At the DFT-PBEsol level, ZnN4H8Cl2 (No. 12) shows a unit cell volume (Z = 2) of 275.2 Å³.
According to r2SCAN+rVV10, UAg2Ba2Se5 (No. 12) has a unit cell volume of 561.6 Å³ and a number of atoms in the cell of 20.
According to PET-OMat-S (machine-learned potential), AlCo3Ti2 (No. 123) has a unit cell volume of 76.53 Å³ and a number of atoms in the cell of 6.
At the r2SCAN+rVV10 level, Ru3MoY2 (No. 166) shows a unit cell volume (hexagonal axes, Z = 3) of 324.2 Å³.
At the r2SCAN+rVV10 level, HfGaAuS4 (No. 74) shows a unit cell volume of 582.4 Å³ and a number of formula units Z of 4.
According to DFT-PBEsol, L10 PtZn (P4/mmm) has a unit cell volume (Z = 1) of 27.97 Å³.
According to DFT-PBE, In5P3Bi2 (No. 119) has a unit cell volume of 637.6 Å³, a number of formula units Z of 2 and a volume per atom of 31.88 Å³.
According to r2SCAN+rVV10, Bi2CaSrFr2 (No. 26) has a unit cell volume (12 atoms) of 528.4 Å³.